According to r²SCAN, Sr$_{2}$NiSi$_{2}$ (space group C2/m) has a second-order elastic constant C$_{46}$ of 13.2 GPa.

According to r²SCAN, Mn2CrSi (space group Fm-3m) has a R(450 nm) of 46 %, a R(550 nm) of 45 %, a R(633 nm) of 52 % and a R(650 nm) of 52 %.

At the r²SCAN level, NiGeTe (space group Pmn2$_{1}$) (remark: metallic, and in good metals electrons carry most of the heat) shows a bulk/shear modulus ratio of 1.88, a compressional wave velocity of 4.69 km s⁻¹, a transverse sound velocity of 2.61 km s⁻¹, an average sound speed v$_{avg}$ of 2.91 km s⁻¹, a Debye temperature θ$_{D}$ of 324 K and a glass limit of κ$_{lat}$ of 0.77 W/(m K).

At the r2SCAN+U level, Li$_{2}$CuF$_{4}$ (space group P4$_{1}$22) shows a net magnetic moment μ of 0.00 Bohr magnetons per atom.